r2SCAN predicts that BaBe(PO4)F [Cc, #9] (remark: signs depend on the cell's orientation) has a piezoelectric charge constant (d31) of 0.7 pC/N, a piezoelectric charge constant (d32) of -2.0 pC/N, a piezoelectric charge constant (d33) of 1.8 pC/N and a piezoelectric charge constant (d35) of 2.0 pC/N.

r²SCAN+U and HSE06 predicts that the strontium cobalt rhodium oxide SrCoRhO6 [P1, #1] (remark: signs depend on the cell's orientation) has a piezoelectric charge constant (d31) of 2.3 pC/N, a piezoelectric charge constant (d32) of -2.4 pC/N, a piezoelectric charge constant (d33) of 0.7 pC/N, a piezoelectric charge constant (d34) of -0.3 pC/N, a piezoelectric charge constant (d35) of -2.1 pC/N and a piezoelectric charge constant (d36) of -1.8 pC/N.

r²SCAN+rVV10 and r²SCAN gives C5H8LiNO4 [P1, #1] (remark: signs depend on the cell's orientation) a piezoelectric charge constant (d31) of 0.2 pC/N, a piezoelectric charge constant (d32) of -1.4 pC/N, a piezoelectric charge constant (d33) of 2.2 pC/N, a piezoelectric charge constant (d34) of -0.4 pC/N, a piezoelectric charge constant (d35) of 8.5 pC/N and a piezoelectric charge constant (d36) of -6.1 pC/N.

r²SCAN+U and HSE06 gives FeGa2(PO4)3 [C2, #5] (remark: signs depend on the cell's orientation) a piezoelectric charge constant (d14) of 1.7 pC/N, a piezoelectric charge constant (d16) of -8.8 pC/N, a piezoelectric charge constant (d21) of -5.0 pC/N, a piezoelectric charge constant (d22) of 5.7 pC/N, a piezoelectric charge constant (d23) of 0.0 pC/N and a piezoelectric charge constant (d25) of 0.1 pC/N.

r2SCAN predicts that Ag2MgSnS4 [P-42m] (remark: signs depend on the cell's orientation) has a piezoelectric charge constant (d14) of -13.3 pC/N and a piezoelectric charge constant (d36) of -12.0 pC/N.

r2SCAN predicts that GaAl(PO4)2 [C2, #5] (remark: signs depend on the cell's orientation) has a piezoelectric charge constant (d34) of 0.6 pC/N and a piezoelectric charge constant (d36) of -4.2 pC/N.

r2SCAN gives the zinc zirconium niobium oxide ZnZrNb2O8 [P2, #3] (remark: signs depend on the cell's orientation) a piezoelectric charge constant (d14) of -13.6 pC/N, a piezoelectric charge constant (d16) of -40.6 pC/N, a piezoelectric charge constant (d21) of 0.3 pC/N, a piezoelectric charge constant (d22) of -4.6 pC/N, a piezoelectric charge constant (d23) of 0.2 pC/N and a piezoelectric charge constant (d25) of -10.8 pC/N.

r²SCAN+rVV10 and r²SCAN predicts that ZnGa2Te2Se2 [P1, #1] (remark: signs depend on the cell's orientation) has a piezoelectric charge constant (d31) of 0.4 pC/N, a piezoelectric charge constant (d32) of -0.4 pC/N, a piezoelectric charge constant (d33) of 0.1 pC/N, a piezoelectric charge constant (d34) of 0.7 pC/N, a piezoelectric charge constant (d35) of 0.9 pC/N and a piezoelectric charge constant (d36) of -2.2 pC/N.